{"formula": "BaSr2Mn2O8", "sg": "No. 160", "xc": "DFT-PBEsol", "highest Γ-point phonon frequency of the simulation cell [cm^-1]": 868.1, "maximum local spin moment [μ_B]": 1.440}
{"formula": "Ta6RhNi", "sg": "No. 200", "xc": "DFT-PBEsol", "highest Γ-point phonon frequency of the simulation cell [cm^-1]": 273.7, "Voigt-Reuss-Hill Poisson ratio ν_VRH": 0.299, "longitudinal sound velocity vl (polycrystalline) [km/s]": 4.846, "transverse sound velocity vt of the polycrystalline aggregate [km/s]": 2.594, "elastic Debye temperature θD [K]": 340.0}
{"formula": "Zr4TiPt", "sg": "Amm2", "xc": "EAM (force field)", "remark": "doubtful: it relaxed to a cell whose proportions differ from the given one's by over 8%", "highest Γ-point phonon frequency of the simulation cell [cm^-1]": 226.7, "energy relative to the composition-weighted average of Ti5Pt and Zr5Pt in their Cmmm forms [meV/atom]": -51.56}
{"formula": "YCuTe2", "sg": "Cm", "xc": "PET-MAD-S 1.6 (machine-learned potential)", "highest Γ-point phonon frequency of the simulation cell [cm^-1]": 187.0}
{"formula": "MoW3O12", "sg": "No. 75", "xc": "MACE-MPA-0 (machine-learned potential)", "highest Γ-point phonon frequency of the simulation cell [cm^-1]": 1022}
{"formula": "Ta5Co", "sg": "No. 10", "xc": "MACE-MPA-0 (machine-learned potential)", "highest Γ-point phonon frequency of the simulation cell [cm^-1]": 154.6}
{"formula": "BeHF", "sg": "I212121", "xc": "DFT-HSE06", "highest Γ-point phonon frequency of the simulation cell [cm^-1]": 2104, "energy relative to the composition-weighted average of BeH2 and BeF2 in their I-42d forms [meV/atom]": 53.86}
{"formula": "Cu2CdSnTe3S", "sg": "No. 8", "xc": "DFT-r2SCAN", "highest Γ-point phonon frequency of the simulation cell [cm^-1]": 287.6, "energy relative to the composition-weighted average of Cu2CdSnTe4 and Cu2CdSnS4 in their I-42m forms [meV/atom]": 20.40}
{"formula": "Rb2VF4", "sg": "No. 139", "case": "-1% biaxial strain in the (001) plane", "xc": "MACE-MPA-0+D3(BJ) (machine-learned potential)", "highest Γ-point phonon frequency of the simulation cell [cm^-1]": 496.4, "energy difference ΔE with respect to the unstrained lattice [meV/atom]": 1.313, "average in-plane stress (σxx + σyy)/2 (tensile > 0) [GPa]": -1.216}